Calculations on LaAuAl (space group P-6m2) with DFT (r2SCAN) yield a permittivity at 633 nm (ε1) of -1.4 and a permittivity at 633 nm (ε2) of 13.

With DFT (r2SCAN), we obtain for Y3Rh2 (space group P4/mbm) an energy of formation of -0.71 eV per atom.

With DFT (r2SCAN), we obtain for Y2Rh5AgGe2 (space group P4/mbm) a field gradient Vzz (Y) of -4.48 ×10²¹ V/m², a field gradient's asymmetry (Y) of 0.41, a field gradient Vzz (Ag) of 0.37 ×10²¹ V/m², a field gradient's asymmetry (Ag) of 0.00, a field gradient Vzz (Ge) of -3.62 ×10²¹ V/m² and a field gradient's asymmetry (Ge) of 0.51.

With r²SCAN+U+rVV10 shifted to the HSE06 gap, we obtain for Cr(BF4)Cl (space group C2/m) an onset of direct absorption at 1 per μm of 4.40 eV, a calculated onset above band gap of 0.03 eV, an onset of direct absorption at 10 per μm of 7.00 eV, a direct absorption at 589 nm of 0.00 per μm and an efficiency of an ideal solar cell 0.5 μm thick by direct absorption of 0.0 %.

With WC, we obtain for Ag4TeSe5 (space group I4/m) (remark: doubtful: it includes the strain energy of another functional's geometry) an energy of formation of -0.06 eV per atom.

Calculations on V3Sn (space group Pm-3n) with DFT (r2SCAN) yield a mean Bader charge (V) of 0.42 e and a mean Bader charge (Sn) of -1.27 e.

Calculations on Sc2Pd9Ag (space group P4/mmm) with DFT (r2SCAN) yield a mean Bader charge (Sc) of 1.67 e, a mean Bader charge (Pd) of -0.39 e and a mean Bader charge (Ag) of 0.15 e.

Calculations on the (10-10) surface plane of BaPdAg2 (space group R-3m) (8.0 Å film) with TM yield a calculated band gap of 0.00 eV.

With hybrid DFT (HSE06), we obtain for CaYSe2 (space group P4/mmm) an energy of formation of -2.07 eV per atom.

Calculations on Cu4GaTe5 (space group R3m) with r²SCAN+rVV10 yield a colour CIELAB (L*) of 48, a colour CIELAB (a*) of 11, a colour CIELAB (b*) of -4 and a colour CIELAB (C*) of 12.

Calculations on Ba3Sc2O5Te (space group P4/mmm) with DFT (r2SCAN) yield a bulk modulus of 81 GPa.

Calculations on monoclinic CoGe (space group C2/m) with DFT (r2SCAN) yield an electron phonon coupling lambda of 0.28, a three lowest branches share of lambda of 27 %, a superconducting temperature of 0.00 K, a superconducting temperature anisotropic of 0.00 K, a Sommerfeld coefficient with phonon enhancement of 2.8 mJ/(K² mol of formula units) and a states of both spins at Fermi level of 0.47 per eV per atom.

Calculations on Ca2LaZn2Si2 (space group R-3m) with r²SCAN+rVV10 yield an exfoliation energy of 63.8 meV/Å², an exfoliation energy of 137 meV/atom, an exfoliation energy from a better stacking of 64.3 meV/Å², a layer states at Fermi level of 0.64 per eV per atom and a layer work function of 3.37 eV.

Calculations on Cu2HgF4 (space group C2/c) with hybrid DFT (HSE06) yield a calculated band gap of 0.00 eV.

Calculations on La2Rh5ZnB2 (space group P4/mbm) with DFT (r2SCAN) yield an absorption of a small sphere in water (400 to 700 nm) of 14 μm²/μm³ and an absorption of a small sphere in water (700 to 1350 nm) of 6.7 μm²/μm³.

With r²SCAN + spin-orbit coupling, we obtain for valence-band holes in Al6Ge5 (space group R-3c) (remark: The undoped crystal's own electrons and holes change the coefficient by 10 μV/K or more up to 10¹⁸ per cm³ at 600 K and up to 10¹⁹ at 900 K, and the second set's often at heavier doping and lower temperature too. Those values, of which some even have their sign reversed, hang on the gap, and on giving electrons and holes the same relaxation time. r2SCAN usually makes a gap too narrow. HSE06 gives these bands a gap of 0.78 eV) a Seebeck coefficient at 600 K (doping 1e+18 per cm³) of 482 μV/K, a Seebeck coefficient at 600 K (doping 1e+19 per cm³) of 360 μV/K, a Seebeck coefficient at 600 K (doping 1e+20 per cm³) of 196 μV/K and a Seebeck coefficient at 600 K (doping 1e+21 per cm³) of 111 μV/K.

Calculations on valence-band holes in Zn5Te4S (space group Imm2) with r²SCAN + spin-orbit coupling yield a highest power factor over relaxation time (300 K) of 5.4 ×10¹⁰ W/(m K² s), a highest power factor over relaxation time (600 K) of 11 ×10¹⁰ W/(m K² s) and a highest power factor over relaxation time (900 K) of 19 ×10¹⁰ W/(m K² s).

Calculations on LaGeO3Cl (space group C2/m) with hybrid DFT (HSE06) yield a calculated band gap of 5.78 eV.

With r²SCAN+rVV10 with HSE06 band edges, we obtain for a Sr2TiO4 (001)/Cu2ZnGeSe4 (001) heterostructure a valence offset (film less substrate) of -1.68 eV and a conduction offset (film less substrate) of 1.06 eV.

Calculations on sinoite (Si2ON2) with G₀W₀@r²SCAN yield a calculated least direct gap by G0W0 with spin-orbit coupling of 7.60 eV and a calculated excess of the least direct gap over the band gap by G0W0 with spin-orbit coupling of 0.00 eV.

With r²SCAN+rVV10, we obtain for Fd-3m Si(110) on Pna21 ZnGeN2(010), fit 2 a work of separation of 2.85 J/m², a shortest distance across of 1.76 Å and an interface dipole of 0.282 eV.

Calculations on a chemically disordered alloy of In0.867Bi0.133N (space group P6_3mc) with DFT (r2SCAN) (remark: The cell didn't keep the structure that is given, since its atoms moved up to 1.4 Å from their sites, so its values are those of a distorted form) yield a volume of 16.1 Å³ per atom.

With DFT (r2SCAN), we obtain for a crystalline Mo3W gate on ZrO2, interfacial oxygen 2 nm⁻² (remark: a learned potential made the glass) a work function of the parted electrode of 4.902 eV and a unrelaxed work of separation of 2.797 J/m².

Calculations on Y3Mg7Ru (space group P6_3/mmc) with DFT (r2SCAN) yield an electron phonon coupling lambda of 0.27, a three lowest branches share of lambda of 11 %, a superconducting temperature of 0.00 K, a superconducting temperature anisotropic of 0.00 K, a Sommerfeld coefficient with phonon enhancement of 16 mJ/(K² mol of formula units) and a states of both spins at Fermi level of 0.50 per eV per atom.

Calculations on Ca3SbO6 (space group C2/m) with DFT (r2SCAN) yield a mean Bader charge (Ca) of 1.60 e, a mean Bader charge (Sb) of 3.06 e and a mean Bader charge (O) of -1.31 e.

With hybrid DFT (HSE06), we obtain for Sr2ScRhO6 (space group Fm-3m) a calculated least direct gap of 0.10 eV.

With r²SCAN+rVV10, we obtain for Pb2SICl (space group P3m1) an energy above hull of 76 meV/atom, a cohesive energy of 3.26 eV/atom, a density of 6.27 g/cm³ and a formation energy with spin-orbit coupling of -0.750 eV/atom.

With r²SCAN with HSE06 band edges, we obtain for a Li_Sr center in Sr2NbN3 (space group C2/c) (site 8f at 0.24 0.2 0.86) a zero phonon line (electron capture at charge 0) of 2.81 eV, a relaxation energy (electron capture at charge 0) of 0.41 eV, a mean phonon energy (electron capture at charge 0) of 60 meV, a lower bound on the Huang Rhys factor (electron capture at charge 0) of 6.9, a classical barrier to nonradiative capture (electron capture at charge 0) of 3.47 eV and an emission peak if radiative (electron capture at charge 0) of 2.40 eV.

Calculations on Zr4Cu3 (space group I4/mmm) with DFT (r2SCAN) yield an energy of formation of -0.12 eV per atom.

Calculations on a two-dimensional crystal of LaHCl2 (space group R3m) (1 layer) with HSE06+D3 yield a cleavage energy of 0.16 J/m².

Calculations on CrCo3Ni2 (space group C2/m) with DFT (r2SCAN) yield a states at the Fermi level of 0.72 per eV per atom.

With DFT (r2SCAN), we obtain for Y4N2S3 (space group C2/m) (at 600 K) a lattice thermal conductivity within one 100 nm grain (a) of 2.3 W/(m K), a lattice thermal conductivity within one 100 nm grain (b) of 4.9 W/(m K) and a lattice thermal conductivity within one 100 nm grain (c) of 2.5 W/(m K).